Computed values

TlUO3 [Pm-3m] by hybrid DFT (HSE06) -> calculated E_g^dir 3.64 eV
Ag2S [P212121], electrons by r2SCAN + SOC (remark: The undoped crystal's own electrons and holes change the coefficient by 10 μV/K or more up to 10¹⁹ per cm³ at 300 K, up to 10¹⁹ at 600 K and up to 10²⁰ at 900 K, and the second set's often at heavier doping and lower temperature too. Those values hang on the overlap, and on giving electrons and holes the same relaxation time. r2SCAN can close a real gap. HSE06 gives these bands a gap of 0.11 eV) -> Seebeck coefficient α for a doping density of 1e+18/cm³ at 900 K -53 μV/K, Seebeck coefficient α for a doping density of 1e+19/cm³ at 900 K -59 μV/K, Seebeck coefficient α for a doping density of 1e+20/cm³ at 900 K -84 μV/K